GGA-PBEsol gives trigonal Sn₅Ge₄Si₃ (P3m1) a lowest zone-center optical phonon frequency (negative if imaginary) of 26.59 cm-1.
GGA-PBEsol gives scheelite-type YVO₄ (uniaxial strain ε = -1% along [001]) a lowest zone-center optical phonon frequency (negative if imaginary) of 150.2 cm-1, a ⟨ε∞⟩ of 5.094, a direction-averaged n(0) of 2.257 and an optical anisotropy Δn (ne − no) of -0.101. When unstrained YVO4 (I41/amd) is measured, the size of the birefringence is 0.2268 (single crystal, at 589 nm, positive uniaxial). When unstrained YVO4 (tetragonal, I41/amd) is measured, the refractive index is 2.1 (single crystal, average index).
r²SCAN gives monoclinic CaO₂ (C2/c) ((001) plane strained biaxially by -1.5%) a lowest zone-center optical phonon frequency (negative if imaginary) of 175.1 cm-1, a κl,avg (300 K) of 16.45 W/(m·K) and a mean phonon thermal conductivity κph at 300 K, excluding phonon-isotope scattering of 16.72 W/(m·K).
EAM (force field) predicts that orthorhombic Fe₅CoPt₄ (Cmmm) has a lowest zone-center optical phonon frequency (negative if imaginary) of 75.92 cm-1.
GGA-PBEsol gives monoclinic PbZn₄Te₂Se₃ (Cm) a lowest zone-center optical phonon frequency (negative if imaginary) of 31.99 cm-1, a ⟨ε∞⟩ of 9.051 and a direction-averaged n(0) of 3.009.
GGA-PBEsol predicts that orthorhombic BaMgAg₂Zn (Imm2) has a lowest zone-center optical phonon frequency (negative if imaginary) of 74.59 cm-1, an electron-phonon coupling strength λ of 0.331 and an electronic mean free path ℓ at 300 K of 9.475 nm.
r²SCAN gives trigonal SrIrRhO₆ (P312) a lowest zone-center optical phonon frequency (negative if imaginary) of 78.36 cm-1.
r2SCAN+D3(BJ) predicts that cubic NO₂ (Im-3) (at 3 gigapascals) has a lowest zone-center optical phonon frequency (negative if imaginary) of 88.83 cm-1.